Simulation summary

At the DFT-r2SCAN level, ScNiP in P21/m shows a sunlight absorbed by an opaque piece of 52 %, a daylight through a 10 nm film of 24 %, a width of hyperbolic range of 0.00 eV and a mean interband ε2 from 800 to 2500 nm of 19.